Simulation summary

crystal & symmetry & case & method & vibrational entropy at 600 K from SCPH with a machine-learning potential [J/(mol K)] & lowest temperature of dynamical stability from SCPH with an MLIP [K] & lattice anharmonicity σ at 600 K (SCPH with a machine-learned force field, zero-point effects omitted) \\
\hline
Mn$_{3}$As & Cmcm & temperature: 600 & PET-OMat, anharmonic (SCPH), on a structure that the potential relaxed and DFT didn't & 186.0 & 0.0 & 0.34 \\
CoPt & I4$_{1}$/amd & temperature: 600 & PET-OMat, anharmonic (SCPH), on a structure that the potential relaxed and DFT didn't & 106.0 & 0.0 & 0.31 \\